First-principles data

[r²SCAN+U] Ag2CuMnO4 (P2/m): net magnetic moment = 0.00 μB per formula unit
[r²SCAN+U] Ba3MnO5 (I4/mcm): net magnetic moment = 0.00 μB/formula unit